First-principles data

| Formula | Space group | Theory | Remark | Result |
|---|---|---|---|---|
| Y2MoSiO8 | I-4 | r²SCAN | signs depend on the cell's orientation | Pockels coefficient (r41) -2.84 pm/V; Pockels coefficient (r63) -2.17 pm/V; Pockels coefficient (r51) 1.58 pm/V; Pockels coefficient (r13) 1.23 pm/V |
| SiO₂ (silicon dioxide) | Cc | r²SCAN | signs depend on the cell's orientation | Pockels coefficient (r11) -0.64 pm/V; Pockels coefficient (r21) 0.31 pm/V; Pockels coefficient (r31) 0.25 pm/V; Pockels coefficient (r53) 0.24 pm/V; Pockels coefficient (r62) 0.21 pm/V; Pockels coefficient (r23) 0.17 pm/V |
| BeCN₂ | Cm | r2SCAN and r2SCAN+rVV10 | signs depend on the cell's orientation | Pockels coefficient (r13) -0.54 pm/V; Pockels coefficient (r51) -0.09 pm/V; Pockels coefficient (r53) 0.07 pm/V; Pockels coefficient (r31) -0.04 pm/V |